{"compound": "monoclinic indium disilicate", "space_group": "No. 12", "method": "AM05", "conventional cell volume (22 atoms) [Å³]": 268.3}
{"compound": "hexagonal Rb4Na2PAs", "space_group": "No. 187", "method": "PET-MAD-S 1.6 (machine-learned potential)", "volume of the unit cell (8 atoms) [Å³]": 280.7}